DFT results

* Na3AlH6 [P21/c]: r2SCAN+rVV10 unit cell volume 218.8 Å³, number of formula units Z 2
* potassium aluminum selenide (KAlSe2) [I-42d]: PBEsol unit cell volume (16 atoms) 447.8 Å³
* FeO [C2/c]: r2SCAN+U+rVV10 unit cell volume 81.44 Å³, number of atoms in the cell 8
* NaAsS2 [P21/c]: optB86b-vdW unit cell volume (Z = 4) 367.4 Å³, volume per atom 22.96 Å³
* YI3 [R-3]: SevenNet-l3i5+D3(BJ) (machine-learned potential) unit cell volume (hexagonal axes, 24 atoms) 973.2 Å³
* calcium titanium tin oxide (CaTi2SnO6) [Pmn21]: r2SCAN unit cell volume (20 atoms) 239.0 Å³
* Sn2SeTe [R-3m]: PBE unit cell volume (hexagonal axes) 367.8 Å³, number of formula units Z 3, volume per atom 30.65 Å³
* Cu2HgSiTeS3 [Cm]: r2SCAN unit cell volume 340.3 Å³, number of atoms in the cell 16